Calculated properties

| Crystal | Space group | Method | Result |
|---|---|---|---|
| Sr19O18(O2) | P4/n | DFT (r2SCAN) | unit cell volume (78 atoms) 1374 Å³ |
| InGaAl2Sb2As2 | Cm | DFT (PBEsol) | unit cell volume 433.7 Å³; number of formula units Z 2 |
| NaSi(CN$_2$)N | Pca2$_1$ | DFT (r2SCAN) | unit cell volume 305.8 Å³; number of atoms in the cell 24; volume per atom 12.74 Å³ |
| CaI$_2$ | R$\bar{3}$m | PET-MAD-S 1.6+D3(BJ) (machine-learned potential) | unit cell volume (hexagonal axes) 721.8 Å³; number of atoms in the cell 18; volume per atom 40.10 Å³ |
| SrSbH | P2$_1$/m | r2SCAN+rVV10 | unit cell volume (6 atoms) 153.5 Å³; volume per atom 25.59 Å³ |
| SiO$_2$ | C2/c | DFT (r2SCAN) | unit cell volume 430.6 Å³; number of formula units Z 8 |
| SrRu$_2$Ge$_2$B | P4/mmm | DFT (r2SCAN) | unit cell volume 99.24 Å³; number of formula units Z 1 |
| hexagonal Co$_2$Ge | - | DFT (LDA) | unit cell volume (6 atoms) 65.50 Å³ |
| alpha-Ta$_2$C | - | PET-MAD (a learned potential that was trained on r2SCAN), at its own relaxed structure and not DFT's | unit cell volume (3 atoms) 41.49 Å³; volume per atom 13.83 Å³ |
| Th$_3$Pt$_3$As$_4$ | I$\bar{4}$3d | r2SCAN+rVV10 | unit cell volume 868.4 Å³; number of formula units Z 4 |
| GaAlPAs | R3m | DFT (r2SCAN) | unit cell volume (hexagonal axes, 12 atoms) 258.8 Å³; volume per atom 21.57 Å³ |
| AlGaN$_2$ | P3m1 | SCAN | unit cell volume 43.51 Å³; number of formula units Z 1 |